compound & symmetry & functional & remark & net moment per formula unit [μB] \\
\hline
Mn$_{9}$CoPt$_{2}$ & P$\bar{3}$m1 & AM05 & not the ground state & 3.04 \\
Zn3S2F2 & P42/nmc & r²SCAN+rVV10 & - & 0.00 \\
MoTc$_{6}$Ni & P$\bar{6}$m2 & r²SCAN & - & 0.00 \\
YZr3O3N3 & I213 & r²SCAN & - & 0.00 \\